* Ga3N4Sc (space group Cm), Ga_i: r²SCAN, against HSE06's band edges depth of the defect's deepest level from the nearer band edge 1.09 eV